Simulation summary

formula & symmetry & system & functional & volume per atom [Å³ per atom] \\
\hline
BaSrFe₂Co₂P₄ & C222 & 2 + 2 superlattice & DFT-HSE06 & 16.7 \\